Within rigid-ion Morse (force field), Ba<sub>3</sub>SiO<sub>5</sub> (P-43m, cubic) is found to have a K<sub>0</sub> of 60 GPa.
Within PET-OMat-S (machine-learned potential), In<sub>3</sub>TiC<sub>3</sub> (P6<sub>3</sub>/mmc, hexagonal) is found to have a K<sub>0</sub> of 96 GPa.
Within MACE-MPA-0 (machine-learned potential), In<sub>2</sub>ZnS<sub>2</sub>TeSe (P1, triclinic) is found to have a K<sub>0</sub> of 33 GPa.
InTaRu<sub>2</sub> (Fm-3m, cubic) was studied in DFT (r2SCAN), where its K<sub>0</sub> equals 242 GPa.
Within r²SCAN+rVV10, Sr<sub>4</sub>As<sub>2</sub>Te (I-42d, tetragonal) is found to have a K<sub>0</sub> of 39 GPa.
Sc<sub>4</sub>Po<sub>3</sub>Te (Pm-3m, cubic) was studied in optB88-vdW, where its K<sub>0</sub> equals 57 GPa.